Computed values

Formula, Space group, Method, Remark, Alloy formation enthalpy from the P4/mmm parent compounds CrRh and CrIr [meV per atom]
Cr4Ir3Rh, "I4/mmm, #139", HSE, doubtful: the cell and its end members may not have kept one structure, -6.806